At the DFT-r2SCAN level, Mn₂Cu₄InSn (R3̄m, no. 166) shows a Mn-site Vzz of 0.07 ×10²¹ V/m², an electric field gradient asymmetry η at the manganese nucleus of 0.00, a magnitude of e²qQ/h at the Mn site of 0.519 MHz, a highest nuclear quadrupole resonance frequency of manganese of 0.156 MHz, a Sn-site Vzz of 0.20 ×10²¹ V/m² and an electric field gradient asymmetry η at the tin nucleus of 0.00.

According to r²SCAN+U+rVV10, NaMnInBr₄ (P2₁/m, no. 11) has a Na-site Vzz of -0.46 ×10²¹ V/m², an electric field gradient asymmetry η at the sodium nucleus of 0.64, a magnitude of e²qQ/h at the Na site of 1.15 MHz, a highest nuclear quadrupole resonance frequency of sodium of 0.614 MHz, a Mn-site Vzz of 1.40 ×10²¹ V/m² and an electric field gradient asymmetry η at the manganese nucleus of 0.97.

According to DFT-r2SCAN, Y₃Ni₂Ge₇ (Cmmm, no. 65) has a Ni-site Vzz of -0.55 ×10²¹ V/m², an electric field gradient asymmetry η at the nickel nucleus of 0.14, a magnitude of e²qQ/h at the Ni site of 2.14 MHz and a highest nuclear quadrupole resonance frequency of nickel of 1.07 MHz.

According to DFT-r2SCAN, Ca₁₉Ag₈N₇ (Fm3̄m, no. 225) has an Ag-site Vzz of -4.61 ×10²¹ V/m² and an electric field gradient asymmetry η at the silver nucleus of 0.00.

At the DFT-r2SCAN level, RuRhPt₆ (P4/mmm, no. 123) shows a Ru-site Vzz of -1.06 ×10²¹ V/m², an electric field gradient asymmetry η at the ruthenium nucleus of 0.89, a magnitude of e²qQ/h at the Ru site of 11.8 MHz, a highest nuclear quadrupole resonance frequency of ruthenium of 3.19 MHz and a Rh-site Vzz of 0.54 ×10²¹ V/m².

According to DFT-r2SCAN, MoNi₆Al (P4/mmm, no. 123) has a Mo-site Vzz of 3.96 ×10²¹ V/m², an electric field gradient asymmetry η at the molybdenum nucleus of 0.00, a magnitude of e²qQ/h at the Mo site of 2.10 MHz, a highest nuclear quadrupole resonance frequency of molybdenum of 0.631 MHz, an Al-site Vzz of 0.05 ×10²¹ V/m² and an electric field gradient asymmetry η at the aluminum nucleus of 0.00.

According to r²SCAN+rVV10, ScAlSe₃ (Ama2, no. 40) has a Sc-site Vzz of 1.02 ×10²¹ V/m², an electric field gradient asymmetry η at the scandium nucleus of 0.75, a magnitude of e²qQ/h at the Sc site of 5.45 MHz, a highest nuclear quadrupole resonance frequency of scandium of 1.10 MHz, an Al-site Vzz of 1.03 ×10²¹ V/m² and an electric field gradient asymmetry η at the aluminum nucleus of 0.70.

At the DFT-r2SCAN level, YMg₉Zn₃ (C2/m, no. 12) shows an Y-site Vzz of -2.56 ×10²¹ V/m² and an electric field gradient asymmetry η at the yttrium nucleus of 0.31.

According to DFT-r2SCAN, Na₂Cr₂AsSe₆ (C2/m, no. 12) has a Na-site Vzz of -0.34 ×10²¹ V/m², an electric field gradient asymmetry η at the sodium nucleus of 0.41, a magnitude of e²qQ/h at the Na site of 0.859 MHz, a highest nuclear quadrupole resonance frequency of sodium of 0.441 MHz, a Cr-site Vzz of 0.88 ×10²¹ V/m² and an electric field gradient asymmetry η at the chromium nucleus of 0.29.

At the r²SCAN+rVV10 level, Rb₂YbBr₄ (I4/mmm, no. 139) shows a Rb-site Vzz of -1.83 ×10²¹ V/m², an electric field gradient asymmetry η at the rubidium nucleus of 0.00, a magnitude of e²qQ/h at the Rb site of 5.92 MHz and a highest nuclear quadrupole resonance frequency of rubidium of 2.96 MHz.

At the DFT-r2SCAN level, CaGa₂Ge₂ (P3̄m1, no. 164) shows a Ca-site Vzz of 0.44 ×10²¹ V/m², an electric field gradient asymmetry η at the calcium nucleus of 0.00, a magnitude of e²qQ/h at the Ca site of 0.438 MHz, a highest nuclear quadrupole resonance frequency of calcium of 0.094 MHz, a Ga-site Vzz of 3.19 ×10²¹ V/m² and an electric field gradient asymmetry η at the gallium nucleus of 0.00.

At the DFT-r2SCAN level, Sc₄Rh₂Ga (R3̄m, no. 166) shows a Rh-site Vzz of 0.56 ×10²¹ V/m², an electric field gradient asymmetry η at the rhodium nucleus of 0.00, a Ga-site Vzz of -1.30 ×10²¹ V/m², an electric field gradient asymmetry η at the gallium nucleus of 0.00, a magnitude of e²qQ/h at the Ga site of 5.36 MHz and a highest nuclear quadrupole resonance frequency of gallium of 2.68 MHz.

According to r²SCAN+U+rVV10, WF₅ (C2/c, no. 15) has a W-site Vzz of 44.5 ×10²¹ V/m² and an electric field gradient asymmetry η at the tungsten nucleus of 0.94.

According to DFT-r2SCAN, HfNiRhAu (Pmmm, no. 47) has a Ni-site Vzz of -2.86 ×10²¹ V/m² and an electric field gradient asymmetry η at the nickel nucleus of 0.50.

At the r²SCAN+U level, Zn₂FeCr₃O₈ (R3̄m, no. 166) shows a Zn-site Vzz of 0.20 ×10²¹ V/m², an electric field gradient asymmetry η at the zinc nucleus of 0.80, a magnitude of e²qQ/h at the Zn site of 0.596 MHz, a highest nuclear quadrupole resonance frequency of zinc of 0.163 MHz, a Fe-site Vzz of -1.59 ×10²¹ V/m² and an electric field gradient asymmetry η at the iron nucleus of 0.13.

At the DFT-r2SCAN level, WMo₂Cr (P4/mmm, no. 123) shows a W-site Vzz of 2.57 ×10²¹ V/m², an electric field gradient asymmetry η at the tungsten nucleus of 0.00, a Mo-site Vzz of 0.30 ×10²¹ V/m², an electric field gradient asymmetry η at the molybdenum nucleus of 0.00, a magnitude of e²qQ/h at the Mo site of 0.159 MHz and a highest nuclear quadrupole resonance frequency of molybdenum of 0.048 MHz.

According to DFT-r2SCAN, CaMg₁₅ (P6̄m2, no. 187) has a Ca-site Vzz of 0.77 ×10²¹ V/m², an electric field gradient asymmetry η at the calcium nucleus of 0.00, a magnitude of e²qQ/h at the Ca site of 0.760 MHz and a highest nuclear quadrupole resonance frequency of calcium of 0.163 MHz.

At the r²SCAN+rVV10 level, NaCa₂Al₄(CO₃)₄(OH)₈Cl (P4/nmm, no. 129) shows a Na-site Vzz of 1.26 ×10²¹ V/m², an electric field gradient asymmetry η at the sodium nucleus of 0.00, a magnitude of e²qQ/h at the Na site of 3.18 MHz, a highest nuclear quadrupole resonance frequency of sodium of 1.59 MHz, a Ca-site Vzz of 5.25 ×10²¹ V/m² and an electric field gradient asymmetry η at the calcium nucleus of 0.98.

According to DFT-r2SCAN, Cu₆GeMoS₈ (F4̄3m, no. 216) has a Cu-site Vzz of -4.77 ×10²¹ V/m², an electric field gradient asymmetry η at the copper nucleus of 0.50, a magnitude of e²qQ/h at the Cu site of 25.4 MHz, a highest nuclear quadrupole resonance frequency of copper of 13.2 MHz, a Ge-site Vzz of 0.00 ×10²¹ V/m² and a Mo-site Vzz of 0.00 ×10²¹ V/m².

At the DFT-r2SCAN level, Sc₃NiGa₃ (C2/m, no. 12) shows a Ni-site Vzz of 3.15 ×10²¹ V/m², an electric field gradient asymmetry η at the nickel nucleus of 0.09, a magnitude of e²qQ/h at the Ni site of 12.3 MHz and a highest nuclear quadrupole resonance frequency of nickel of 6.17 MHz.

According to DFT-r2SCAN, Ba₂Sn₆Bi (P3̄m1, no. 164) has a Bi-site Vzz of 5.34 ×10²¹ V/m², an electric field gradient asymmetry η at the bismuth nucleus of 0.00, a magnitude of e²qQ/h at the Bi site of 54.5 MHz and a highest nuclear quadrupole resonance frequency of bismuth of 9.08 MHz.

According to DFT-r2SCAN, Mg₂MnPd₅ (Pbam, no. 55) has a Mg-site Vzz of 0.17 ×10²¹ V/m², an electric field gradient asymmetry η at the magnesium nucleus of 0.96, a magnitude of e²qQ/h at the Mg site of 0.795 MHz, a highest nuclear quadrupole resonance frequency of magnesium of 0.212 MHz, a Mn-site Vzz of 1.77 ×10²¹ V/m² and an electric field gradient asymmetry η at the manganese nucleus of 0.23.

At the DFT-r2SCAN level, RbTlIrF6 (P-31c) shows a Rb-site Vzz of 1.86 ×10²¹ V/m², an electric field gradient asymmetry η at the rubidium nucleus of 0.02, a magnitude of e²qQ/h at the Rb site of 6.00 MHz, a highest nuclear quadrupole resonance frequency of rubidium of 3.00 MHz and an electric field gradient asymmetry η at the thallium nucleus of 0.54.

At the DFT-r2SCAN level, Nb2RhAl3 (P63/mmc) shows a Nb-site Vzz of -0.41 ×10²¹ V/m², an electric field gradient asymmetry η at the niobium nucleus of 0.00, a magnitude of e²qQ/h at the Nb site of 3.18 MHz, a highest nuclear quadrupole resonance frequency of niobium of 0.529 MHz, a Rh-site Vzz of 3.33 ×10²¹ V/m² and an electric field gradient asymmetry η at the rhodium nucleus of 0.00.

According to r²SCAN+rVV10, CaIn₂As₂ (R3̄m, no. 166) has a Ca-site Vzz of 0.52 ×10²¹ V/m², an electric field gradient asymmetry η at the calcium nucleus of 0.00, a magnitude of e²qQ/h at the Ca site of 0.510 MHz, a highest nuclear quadrupole resonance frequency of calcium of 0.109 MHz, an In-site Vzz of -10.5 ×10²¹ V/m² and an electric field gradient asymmetry η at the indium nucleus of 0.00.

At the DFT-r2SCAN level, KY(SO4)2 (R-3) shows a K-site Vzz of 1.33 ×10²¹ V/m², an electric field gradient asymmetry η at the potassium nucleus of 0.00, a magnitude of e²qQ/h at the K site of 1.93 MHz, a highest nuclear quadrupole resonance frequency of potassium of 0.967 MHz, an Y-site Vzz of -2.19 ×10²¹ V/m² and an electric field gradient asymmetry η at the yttrium nucleus of 0.00.

According to DFT-r2SCAN, Mg₂Ni₃Cu (R3̄m, no. 166) has a Mg-site Vzz of -0.21 ×10²¹ V/m², an electric field gradient asymmetry η at the magnesium nucleus of 0.00, a magnitude of e²qQ/h at the Mg site of 0.994 MHz, a highest nuclear quadrupole resonance frequency of magnesium of 0.298 MHz, a Ni-site Vzz of -3.65 ×10²¹ V/m² and an electric field gradient asymmetry η at the nickel nucleus of 0.80.

According to DFT-r2SCAN, La2MnPt4Sb3 (P-4m2) has a La-site Vzz of -2.75 ×10²¹ V/m², a magnitude of e²qQ/h at the La site of 13.7 MHz, a highest nuclear quadrupole resonance frequency of lanthanum of 2.94 MHz, a Mn-site Vzz of 1.43 ×10²¹ V/m² and an electric field gradient asymmetry η at the manganese nucleus of 0.00.

At the DFT-r2SCAN level, YCu3S3 (R-3) shows an Y-site Vzz of 0.134 ×10²¹ V/m², an electric field gradient asymmetry η at the yttrium nucleus of 0.00, a Cu-site Vzz of 1.39 ×10²¹ V/m², an electric field gradient asymmetry η at the copper nucleus of 0.32, a magnitude of e²qQ/h at the Cu site of 7.38 MHz and a highest nuclear quadrupole resonance frequency of copper of 3.75 MHz.

According to DFT-r2SCAN, YGaSi (Imma) has an Y-site Vzz of -2.20 ×10²¹ V/m², an electric field gradient asymmetry η at the yttrium nucleus of 0.00, a Ga-site Vzz of 1.00 ×10²¹ V/m², an electric field gradient asymmetry η at the gallium nucleus of 0.17, a magnitude of e²qQ/h at the Ga site of 4.15 MHz and a highest nuclear quadrupole resonance frequency of gallium of 2.09 MHz.

At the DFT-r2SCAN level, LaNiAsN (P4/nmm, no. 129) shows a N-site Vzz of 3.99 ×10²¹ V/m², an electric field gradient asymmetry η at the nitrogen nucleus of 0.00, a magnitude of e²qQ/h at the N site of 1.97 MHz and a highest nuclear quadrupole resonance frequency of nitrogen of 1.48 MHz.

According to DFT-r2SCAN, Zr4CNS2 (P-3m1) has a C-site Vzz of 0.45 ×10²¹ V/m², an electric field gradient asymmetry η at the carbon nucleus of 0.00, a N-site Vzz of 0.06 ×10²¹ V/m², an electric field gradient asymmetry η at the nitrogen nucleus of 0.00, a magnitude of e²qQ/h at the N site of 0.031 MHz and a highest nuclear quadrupole resonance frequency of nitrogen of 0.023 MHz.